{"compound": "intermetallic Bi4PdRh", "space_group": "P2/m, No. 10", "method": "HSEsol", "remark": "doubtful: the cell and its end members may not have kept one structure", "mixing energy relative to Bi2Pd and Bi2Rh in the I4/mmm structure [meV atom⁻¹]": -22.39}